Compound & Space group & System & Functional & Remark & Result \\
\hline
CaRu2S5O & Cm & - & DFT (LDA) & doubtful: it includes the strain energy of another functional's geometry & E$_{form}$ -1.03 eV/atom \\
baylissite (K$_2$Mg(CO$_3$)$_2$·4H$_2$O) & - & (10$\bar{1}$) facet, outermost layer H, subsurface H, O$_2$H$_2$, O and KC, from the bulk band edges & r²SCAN+rVV10 & - & E$_{vac}$ − E$_{VBM}$ 5.61 eV \\
MnSe & R-3m & - & HSE03 & - & total magnetic moment per atom 0.00 μB/atom \\
Mg3AlN & Pm-3m & (211) surface & DFT-r2SCAN & - & surface energy 1.08 J m⁻² \\